Calculated properties

* sulvanite Cu3NbTe4 [P-43m]: GGA-PBEsol cell volume (Z = 1) 201.6 Å³